Simulation summary

crystal, symmetry, functional, result
Ta₉Ir₈AuIn₂Sn₇, I4̄m2, DFT-r2SCAN, unit cell volume 1076 Å³; number of atoms in the cell 54; volume per atom 19.93 Å³
rock-salt SrS, Fm-3m, rev-vdW-DF2, unit cell volume 216.8 Å³; number of atoms in the cell 8
Na₂MoCl₅F, Cm, DFT-r2SCAN, unit cell volume 408.9 Å³; number of atoms in the cell 18
rock-salt strontium telluride, Fm3̄m, DFT-PBE, unit cell volume 303.2 Å³; number of atoms in the cell 8; volume per atom 37.90 Å³
Na₂MnBr₂Cl₂, Pmm2, DFT-PBEsol, unit cell volume 366.1 Å³; number of atoms in the cell 14
Mg₃MoN₄, P6̄2m, DFT-r2SCAN, unit cell volume (Z = 3) 247.9 Å³; volume per atom 10.33 Å³
Mn5Si3O12, Ia-3d, vdW-DF-cx, unit cell volume 1637 Å³; number of formula units Z 8; volume per atom 10.23 Å³
Ti3Al, P63/mmc, EAM (force field), unit cell volume (Z = 2) 142.4 Å³
KRbLaYTe₂S₂, P2/m, MACE-MPA-0 (machine-learned potential), unit cell volume 277.1 Å³; number of atoms in the cell 8
Li₂CdSiSe₃Te, Cm, MACE-MPA-0 (machine-learned potential), unit cell volume 419.5 Å³; number of formula units Z 2
Zn₂SSe, P4̄m2, PET-MAD-S 1.6 (machine-learned potential), unit cell volume 84.51 Å³; number of formula units Z 1
V3In2O8, P4bm, PBE+U, unit cell volume 464.9 Å³; number of atoms in the cell 26; volume per atom 17.88 Å³
ordered BiSbSe₀.₅Te₂.₅, R3m, PBE+D3(BJ), unit cell volume (hexagonal axes) 947.3 Å³; number of atoms in the cell 30
Mg₂LuAs₂, P3̄m1, DFT-r2SCAN, unit cell volume 107.4 Å³; number of atoms in the cell 5; volume per atom 21.48 Å³
ordered PtS₀.₅Se₁.₅, Pm, r²SCAN+rVV10, unit cell volume 124.4 Å³; number of atoms in the cell 6
Hf₈Si₈PSe₃S₄, P4mm, DFT-r2SCAN, unit cell volume (Z = 1) 413.0 Å³
ZrTaOs₂, Fm3̄m, DFT-r2SCAN, unit cell volume 266.2 Å³; number of atoms in the cell 16; volume per atom 16.64 Å³
YTeCl, P4/nmm, PET-OMat-S+D3(BJ) (machine-learned potential), unit cell volume (6 atoms) 147.6 Å³
Fe₃Co₃As, R3̄m, DFT-PBEsol, unit cell volume (hexagonal axes) 1590 Å³; number of formula units Z 18
Ru2Ir, P-3m1, DFT (LDA), unit cell volume (6 atoms) 80.31 Å³
Rb₂K₂V₅O₁₂, P3̄m1, PBE+U, unit cell volume (Z = 1) 270.5 Å³
Li2BiNbO6, P4/m, MACE-MPA-0 (machine-learned potential), unit cell volume 126.1 Å³; number of atoms in the cell 10
Hf₂CN, R3̄m, SevenNet-l3i5 (machine-learned potential), unit cell volume (hexagonal axes) 145.6 Å³; number of formula units Z 3
ZrTaCN, P4/mmm, DFT-r2SCAN, unit cell volume 46.48 Å³; number of atoms in the cell 4